Computed values

magnesium fluosilicate in Fm-3m, #225 by r²SCAN shifted to the HSE06 gap => direct absorption onset at α = 10 μm⁻¹ 11.24 eV, direct contribution to the absorption coefficient at 589 nm 0.00 per μm, photovoltaic efficiency limit of a 0.5 μm film from direct optical transitions 0.0 %
Ba2FeTaO6 in Fm-3m by r²SCAN+U shifted to the HSE06 gap => direct absorption onset at α = 10 μm⁻¹ 3.91 eV, direct contribution to the absorption coefficient at 589 nm 0.00 per μm, photovoltaic efficiency limit of a 0.5 μm film from direct optical transitions 1.3 %
pyrochlore-type Am2Zr2O7 by r²SCAN shifted to the HSE06 gap => direct absorption onset at α = 10 μm⁻¹ 3.23 eV, direct contribution to the absorption coefficient at 589 nm 0.00 per μm, photovoltaic efficiency limit of a 0.5 μm film from direct optical transitions 3.3 %
CsAuBr2F in I4/mmm, #139 by r²SCAN+rVV10 shifted to the HSE06 gap => direct absorption onset at α = 10 μm⁻¹ 0.45 eV, photovoltaic efficiency limit of a 0.5 μm film from direct optical transitions 11.2 %